Task: estimate the r2SCAN result for Ni2 Se2 Tl1 in I4/mmm.
Answer: flat-surface absorptance averaged over the solar spectrum 58 % and luminous transmittance in daylight (200 nm film) 0.0 %